{"compound": "SrSnV2O8", "space_group": "No. 15", "system": "Sb_Sn defect, in the growth environment that most promotes this defect", "method": "r²SCAN with HSE06 band edges", "remark": "further charges may be stable", "formation energy with Fermi level at valence band top (charge +1) [eV]": -3.12}
{"compound": "CsBaPS4", "space_group": "No. 62", "system": "holes", "method": "HSE06+SOC", "Seebeck coefficient at 300 K (doping 1e+18 per cm³) [μV/K]": 619, "Seebeck coefficient at 300 K (doping 1e+19 per cm³) [μV/K]": 420, "Seebeck coefficient at 300 K (doping 1e+20 per cm³) [μV/K]": 224, "Seebeck coefficient at 300 K (doping 1e+21 per cm³) [μV/K]": 45}